DFT results

Formula, Space group, System, Method, Result
ZrBr2, P-1, -, DFT-HSE06, max. abs. magnetic moment per Zr atom (within atomic spheres) 0.24 μB
Rh₂ZnGe, "P4/mmm, no. 123", -, DFT-PBEsol, lowest zone-centre optic mode frequency (negative when imaginary) 99.91 1/cm
Nb₂RuAu, "P4/mmm, no. 123", -, DFT-r2SCAN, ⟨q_Bader⟩(Nb) 1.00 e; ⟨q_Bader⟩(Ru) -0.70 e; ⟨q_Bader⟩(Au) -1.30 e
film of IrGa on SiGe (100), -, -, DFT-r2SCAN, interfacial energy σ 0.40 J m-2
Sn₂TiSe₅Te, "P3m1, no. 156", -, DFT-HSE06, mean density of states in a window of roughly ±0.2 eV centred on EF 0.132 states/eV per atom
V₄Ru₅Cu, "P4/mmm, no. 123", -, DFT-r2SCAN, real part of the relative permittivity at 633 nm 11; dielectric loss factor ε″ at 633 nm wavelength 45
"In₀.₃₁₂₅Ga₀.₆₈₇₅As₀.₃₁₂₅Sb₀.₆₈₇₅/InGaSb (6.25% In) heterojunction, strained to InAs (001)", -, -, HSE06+SOC, Ev(first layer) - Ev(second layer) -0.141 eV; calculated energy gap of the second layer 0.516 eV
VNi₄Al₅, "P4/mmm, no. 123", -, DFT-r2SCAN, total magnetic moment per atom 0.00 Bohr magnetons per atom
Na6CoSe4, P63mc, -, r²SCAN and HSE06, clamped-ion dielectric permittivity ε(∞) 4.07; lattice contribution to the permittivity ε_latt 4.10; n 2.02; n_max − n_min 0.034; reflectivity below the band gap 0.114; electronic polarizability 31.9 Å³ per formula unit
Ga5P3Te2S, Pmm2, -, DFT-r2SCAN, centre of the most intense infrared absorption band 342 1/cm; integrated molar absorption coefficient of the strongest IR band 734 km/mol; total infrared intensity 3203 km/mol; highest polar longitudinal optical phonon frequency 392 1/cm
Zr2TiS6, C2/m, at 300 K, r²SCAN+rVV10, "κ-weighted median phonon group velocity for transport along the most conductive direction 3.0 km s⁻¹; median τph (heat carriers, highest-κ direction) 8.7 ps"
MgZrWO6, P42nm, -, r²SCAN shifted to the HSE06 gap, ordinary index no at 589 nm (E ⊥ c) 2.22; refractive index for 589 nm light polarised parallel to the c-axis 2.29
Co₆Ge₂C, "P4/mmm, no. 123", -, DFT-r2SCAN, "ħω_p (intraband, unscreened) 3.44 eV; lowest bare plasma energy over all polarisations 3.35 eV; lowest plasmon frequency 18.35 eV; opaque-surface solar absorptance α_sol 45 %; visible transmittance T_vis at a film thickness of 10 nm 21 %; width of the hyperbolic frequency range 0.00 eV"
BaGa₂Sn₂, "I4/mmm, no. 139", -, DFT-r2SCAN, σ_abs/V for a small spherical nanoparticle in water at λ = 400–700 nm 11 μm²/μm³; σ_abs/V for a small spherical nanoparticle in water at λ = 700–1350 nm 4.7 μm²/μm³
MoSi2-type Zr2Pd, I4/mmm, (103) surface, r²SCAN+rVV10, specific surface energy 1.84 J m-2
Na₂Sr₅Cl₁₂, "C2/m, no. 12", -, DFT-r2SCAN, band gap Eg neglecting spin-orbit coupling (r2SCAN) 5.41 eV